Boltzmann equation in r2SCAN predicts that SmCrB<sub>4</sub> in Pbam (remark: without scattering by electrons or spins; metallic, and in good metals electrons carry most of the heat; the lattice part leaves out scattering by electrons, so may be too high) has a lattice thermal conductivity anisotropy ratio κ<sub>max</sub>/κ<sub>min</sub> at 300 K (BTE, r2SCAN) of 1.34, a κ<sub>lat</sub> along the lowest-conductivity axis (T = 300 K, r²SCAN) of 33.68 W m-1 K-1 and a direction-averaged lattice contribution to the thermal conductivity at 300 K from Boltzmann transport theory at the r2SCAN level of 38.66 W m-1 K-1.
Boltzmann equation in r2SCAN predicts that LiY<sub>2</sub>AlO in P4/mmm (remark: without scattering by electrons; metallic, and in good metals electrons carry most of the heat; the lattice part leaves out scattering by electrons, so may be too high) has a lattice thermal conductivity anisotropy ratio κ<sub>max</sub>/κ<sub>min</sub> at 300 K (BTE, r2SCAN) of 1.35, a minimum principal component of κ<sub>ph</sub>(300 K) from the BTE at the r²SCAN level of 8.34 W m-1 K-1 and an average lattice thermal conductivity at 300 K (r2SCAN) of 10.28 W m-1 K-1.